Calculated properties

Within r2SCAN meta-GGA, Pt7Ag5 [Pmm2] is found to have a width of the energy range where the principal components of Re ε differ in sign of 0.00 eV and an average imaginary part of the interband relative permittivity (800–2500 nm) of 56.
Within PBEsol+DMFT at 600 K with a fixed double counting, Fe5Si3 [I4/mcm] (double counting: fixed, bands: pbesol, kelvin: 600) is found to have a percentage of magnetic-ion-derived states at the poorer edge of the DMFT gap Eg, reported as 0 if Eg is zero or set by a wide band of 0.00 %.
Within r²SCAN+U, PbMnO(BO3) [Pnma] (for T = 300 K) is found to have a phonon frequency below which 50% of the heat is carried for a grain size of 100 nm of 51 cm^-1 and a phonon frequency below which 90% of the heat is carried for a grain size of 100 nm of 268 cm^-1.
NiAlSi [Pnma] was studied in r2SCAN meta-GGA, where its electric field gradient Vzz at Ni equals -0.71 ×10²¹ V/m², its EFG asymmetry (Ni) equals 0.96, its Ni NQCC (absolute value) equals 2.77 MHz, its max. NQR freq. (Ni) equals 1.58 MHz, its electric field gradient Vzz at Al equals -0.51 ×10²¹ V/m² and its EFG asymmetry (Al) equals 0.95.
HfNi15Si4 [P4/mmm] was studied in r2SCAN meta-GGA, where its DOS(EF) equals 0.46 per eV per atom.
CrTi2Se6 [C2/m] was studied in r²SCAN+rVV10, where its single-crystal elastic constant C46 equals 15.3 GPa.
Within r²SCAN+rVV10, ScPSe2S2 [P-1] is found to have a n(Sc 3d) per atom summed over filled states of 1.6, a n(P 3p) per atom summed over filled states of 2.9, a n(Se 4p) per atom summed over filled states of 4.5, an occupied Se 4p band center relative to the valence band maximum of -2.09 eV, a n(S 3p) per atom summed over filled states of 4.5 and an occupied S 3p band center relative to the valence band maximum of -2.49 eV.
C13H14N2O5S [P-1] was studied in r²SCAN+rVV10, where its energy separation ΔE to the next valence band equals 0.07 eV.